Simulation summary

| crystal | space group | method | result |
|---|---|---|---|
| S8O | Pca21 | r2SCAN+D3(BJ) | calculated E<sub>gap</sub> 2.50 eV |
| tetragonal Cs<sub>3</sub>Cd<sub>2</sub>Br<sub>2</sub>Cl<sub>5</sub> | #139 | r2SCAN+rVV10 | electron effective mass in the ab plane 0.36 m0; electron mass parallel to the c-axis 0.86 m0 |